{"compound": "Ca1 Ge1 Mg1", "space_group": "F-43m", "method": "LDA", "volume [Å³ per atom]": 24.1}